Computed values

We ran r2SCAN+rVV10 on K2NaAs (P63/mmc, no. 194) and found that its electron mass m* in the basal (ab) plane is 0.16 mₑ and its electron effective mass along the c axis is 0.18 mₑ.
We ran r2SCAN meta-GGA on Hf3Pd2Al4 (C2/m) and found that its electric field gradient Vzz at Pd is 3.05 ×10²¹ V/m², its asymmetry parameter of the electric field gradient at Pd is 0.56, its size of the Pd NMR quadrupolar coupling CQ is 48.7 MHz and its highest Pd NQR frequency is 13.9 MHz.
We ran r2SCAN with HSE06 band edges on O incorporated on the P sublattice in Be2Si2As3P (C2, no. 5) (at the chemical potential limit most favorable to the defect) and found that its formation energy (charge +1, Fermi level at VBM) is 2.80 eV, its formation energy (charge 0, Fermi level at VBM) is 3.36 eV and its formation energy (charge -1, Fermi level at VBM) is 4.44 eV.
When BaSrSc2Se6 (Cm, no. 8) is calculated with r2SCAN meta-GGA, the softest optical mode frequency at q = 0 (negative if unstable) is 55.46 cm-1, the mean clamped-ion dielectric constant is 6.516 and the directionally averaged long-wavelength refractive index is 2.553.
When a Ru interstitial in 4H-SiC is calculated with r2SCAN with HSE06 band edges, the unpaired-electron count n_unp at a net charge of +2 is 0.00, the unpaired-electron count n_unp at a net charge of +1 is 1, the unpaired-electron count n_unp at a net charge of 0 is 0.00, the unpaired-electron count n_unp at a net charge of -1 is 1 and the unpaired-electron count n_unp at a net charge of -2 is 0.00.
We ran r2SCAN+rVV10 on RbBeInI4 (P21/m, no. 11) and found that its shortest Be–I distance is 2.40 Å, its shortest In–I distance is 3.40 Å and its shortest Rb–I distance is 3.63 Å.
When BiAl(BO3)2 (C2) is calculated with r2SCAN meta-GGA, the effective electron mass at 3° to the ab-plane normal is 0.68 mₑ, the electron m* at 3° relative to the a axis is 0.92 mₑ and the electron effective mass me* along the b direction is 1.1 mₑ.
We ran HSE06 + SOC on HfZr2Pd4As4 (Pm, no. 6) and found that its ratio of electrical conductivity to relaxation time along the highest-conductivity axis at 300 K without doping is 32 ×10¹⁸ per Ω m s, its ratio of electrical conductivity to relaxation time along the highest-conductivity axis at 600 K without doping is 34 ×10¹⁸ per Ω m s, its ratio of electrical conductivity to relaxation time along the highest-conductivity axis at 900 K without doping is 37 ×10¹⁸ per Ω m s, its σ/τ (no doping, second principal direction, T = 300 K) is 27 ×10¹⁸ per Ω m s, its σ/τ (no doping, second principal direction, T = 600 K) is 29 ×10¹⁸ per Ω m s and its σ/τ (no doping, second principal direction, T = 900 K) is 31 ×10¹⁸ per Ω m s.